Computed values

Calculations on hexagonal Ca2NI (#194) with DFT (LDA) yield a unit cell volume of 171.8 Å³, a number of atoms in the cell of 8 and a volume per atom of 21.47 Å³.
Calculations on 4Hb-tantalum(IV) sulfide with r2SCAN+D3(BJ)-ATM yield a unit cell volume (Z = 4) of 232.4 Å³.
With PBE+D3, we obtain for monoclinic YCd4O(BO3)3 (#8) a unit cell volume of 433.8 Å³ and a number of atoms in the cell of 36.
Calculations on trigonal NaSr2(SO4)2(OH) (#144) with DFT-PBEsol yield a unit cell volume (Z = 3) of 592.6 Å³.
With DFT-r2SCAN, we obtain for tetragonal Hf5FeRu4 (#123) a unit cell volume (10 atoms) of 165.9 Å³ and a volume per atom of 16.59 Å³.
Calculations on hexagonal AlNi2In (#194) with OFR2 yield a unit cell volume (8 atoms) of 112.1 Å³ and a volume per atom of 14.01 Å³.
Calculations on ZrTiNi6 (Cmmm) with SOGGA yield a unit cell volume (16 atoms) of 190.8 Å³ and a volume per atom of 11.93 Å³.
Calculations on Co2PdAl3 (P4/mmm) with DFT-PBEsol yield a unit cell volume (Z = 1) of 73.28 Å³.
Calculations on orthorhombic BaSrPdH4 (#62) with DFT-r2SCAN yield a unit cell volume of 437.4 Å³ and a number of atoms in the cell of 28.
Calculations on rhombohedral TaV2C2 (#166) with DFT (LDA) yield a unit cell volume (hexagonal axes, Z = 3) of 159.8 Å³ and a volume per atom of 10.65 Å³.
Calculations on orthorhombic PtAu4 (#71) with vdW-DF-cx yield a unit cell volume of 170.1 Å³ and a number of atoms in the cell of 10.
Calculations on zinc-blende scandium mononitride with TM yield a unit cell volume of 116.4 Å³, a number of formula units Z of 4 and a volume per atom of 14.56 Å³.
Calculations on rhombohedral Ti4MnSe8 (#166) with DFT-PBEsol yield a unit cell volume (hexagonal axes, Z = 3) of 796.3 Å³.
With DFT-r2SCAN, we obtain for orthorhombic NaPd2PtO6 (#65) a unit cell volume (Z = 2) of 226.8 Å³ and a volume per atom of 11.34 Å³.
With DFT-r2SCAN, we obtain for monoclinic Sc3C4 (#13) a unit cell volume of 835.8 Å³ and a number of atoms in the cell of 70.
With DFT-r2SCAN, we obtain for rhombohedral La2Ti2Ta2N5 (#166) a unit cell volume (hexagonal axes) of 428.3 Å³ and a number of atoms in the cell of 33.